formula & symmetry & method & result & expt. \\
\hline
Ca11Al14O32 & C2 & r²SCAN & refractive index for polarisation parallel to the b-axis 1.601 & - \\
tin monosulfide (SnS) & Cmc2$_{1}$, #36 & r²SCAN and r²SCAN+rVV10 & refractive index for polarisation parallel to the a-axis 3.406; refractive index for polarisation parallel to the b-axis 3.403; refractive index for light polarized along the c axis 3.565 & SnS (orthorhombic): refractive index 3.6 (single crystal, infrared, extrapolated to zero wavelength, excluding lattice and free-carrier parts, infrared reflection) \\